DFT results

Q: What does r²SCAN+rVV10 give for the 2D heterostructure indium oxybromide/gallium selenide?
A: The interlayer binding energy is 10.4 meV/Å², the interlayer distance is 3.46 Å and the interfacial dipole is 0.000404 eV.